Computed values

| Compound | Space group | Theory | Result |
|---|---|---|---|
| CuLa3Mg3Ni2 | #189 | DFT (r2SCAN) | total magnetic moment 0.00 μB/formula unit |
| KZnInSe3 | Cmcm | DFT (r2SCAN) | net magnetic moment 0.00 μB/formula unit |
| Cd2GeO4 | #40 | r2SCAN+rVV10 | net moment 0.00 μB/formula unit |
| cubic Mn2O3 | - | DFT (LDA) | magnetic moment 7.00 μB per formula unit |